First-principles data

compound, symmetry, theory, remark, ratio of bulk to shear moduli (K/G), longitudinal elastic wave velocity (vl) [km/s], transverse sound velocity [km/s], average speed of sound [km/s], Debye temperature TD [K], minimal lattice thermal conductivity (k_min) [W/mK]
La3Fe2, C2/m, DFT (r2SCAN), "metallic, and in good metals electrons carry most of the heat", 2.50, 2.71, 1.38, 1.55, 152, 0.33
V2AuSn, "I4/mmm, #139", DFT (r2SCAN), "metallic, and in good metals electrons carry most of the heat", 2.20, 4.44, 2.36, 2.64, 306, 0.78